First-principles data

[LAK] bcc gold: volume of the unit cell (2 atoms) = 38.76 Å³
[GGA-PBEsol] Al3Cu [Pm-3m]: volume of the unit cell (Z = 1) = 59.02 Å³
[optB88-vdW] monoclinic WMoS4 [Pm]: volume of the unit cell = 110.7 Å³, number of formula units Z = 1
[r²SCAN+rVV10] PbVO3Br [Pca21]: volume of the unit cell (24 atoms) = 393.1 Å³, volume per atom = 16.38 Å³
[r²SCAN+SOC] monoclinic HfZn3Al2Ga [C2/m]: volume of the unit cell = 248.7 Å³, number of atoms in the cell = 14
[r²SCAN] tetragonal CsLaRu4As4 [P4mm]: volume of the unit cell (Z = 1) = 220.2 Å³, volume per atom = 22.02 Å³
[r²SCAN] cubic KSrAs [F-43m]: volume of the unit cell = 434.3 Å³, number of formula units Z = 4
[GGA-PBEsol] NbAs [P63/mmc]: volume of the unit cell (Z = 2) = 69.93 Å³
[r²SCAN] B1 barium telluride: volume of the unit cell = 354.6 Å³, number of formula units Z = 4, volume per atom = 44.32 Å³
[r²SCAN] Cu2CdIn2Se5 [Cm]: volume of the unit cell = 508.0 Å³, number of atoms in the cell = 20
[r²SCAN+rVV10] orthorhombic vanadium oxyhydroxide [Pmn21]: volume of the unit cell = 64.64 Å³, number of formula units Z = 2, volume per atom = 8.080 Å³
[OFR2] LuAg2 [I4/mmm]: volume of the unit cell (6 atoms) = 117.5 Å³
[PET-MAD-S 1.6 (machine-learned potential)] cubic CaCuBi [F-43m]: volume of the unit cell = 294.6 Å³, number of atoms in the cell = 12
[PET-OMat-S (machine-learned potential)] monoclinic ordered Cd0.4Zn0.6S0.4Se0.6 [Cm]: volume of the unit cell (20 atoms) = 492.1 Å³, volume per atom = 24.61 Å³
[r²SCAN+D3(BJ)] monoclinic strontium metavanadate [C2/m]: volume of the unit cell = 231.3 Å³, number of formula units Z = 2
[LDA] half-Heusler yttrium platinum antimonide: volume of the unit cell (12 atoms) = 270.7 Å³